Computed values

Mg2GaVO6 [#146], 300 K by r²SCAN => frequency at which the normalised accumulated lattice thermal conductivity reaches 50% 75 cm^-1, frequency at which the normalised accumulated lattice thermal conductivity reaches 90% 266 cm^-1
Ta5Ga2Sb [Fmmm] by r²SCAN => calculated Eg 0.00 eV
Ag2GeTe2S [#36] by r²SCAN => lowest zone-centre optic mode frequency (negative when imaginary) 22.76 cm^-1
Cu2HgO4 [#57] by HSE => calculated Eg 1.46 eV
Y8Pd2Au [#12] by r²SCAN => ħω_p 2.20 eV, rms Fermi velocity ⟨v_F²⟩^(1/2) 2.28 ×10⁵ m/s, resistivity–mean free path product (ρλ) 24.6 ×10⁻¹⁶ Ω m², min. plasma freq. 1.86 eV, ωp,max 2.49 eV, ρλ along the most favorable axis 19.6 ×10⁻¹⁶ Ω m²
BaFe2P2 [#139] by r²SCAN => net spin moment 0.00 μ_B/atom
VCrB4 [#71] by r²SCAN => real part of the dielectric function at 633 nm 0.76, ε2 at 633 nm 20
CePaSi2O8 [#119] by r²SCAN => ⟨q_Bader⟩(Ce) 2.33 e, ⟨q_Bader⟩(Pa) 3.06 e, ⟨q_Bader⟩(Si) 3.31 e, ⟨q_Bader⟩(O) -1.50 e